{"compound": "Sm3WO6(BO3)", "space_group": "P63", "system": "at 300 K", "method": "r2SCAN", "lattice thermal conductivity (a) [W/(m K)]": 2.8, "lattice thermal conductivity (b) [W/(m K)]": 2.8, "lattice thermal conductivity (c) [W/(m K)]": 3.2}